DFT results

## (001) tetragonal ordered ZnTe$_{0.5}$Se$_{0.5}$ surface (I$\bar{4}$2d), outermost layer half a layer of Zn, subsurface TeSe, from the bulk band edges
r²SCAN+rVV10 results
VBM depth below vacuum: 5.35 eV

## (100) tetragonal CsBeNbSe$_{4}$ surface (I$\bar{4}$)
r2SCAN meta-GGA results
VBM depth below vacuum: 5.78 eV